Calculated properties

formula  symmetry  theory  lowest optical phonon frequency ω_opt(Γ) [cm⁻¹]  highest optical phonon frequency for q → 0 including the nonanalytic term [cm⁻¹]
beryllium polyphosphate  P43212  r²SCAN+rVV10  -40  1404
CsAgZrSe3  Cmcm  r²SCAN+rVV10  -72  235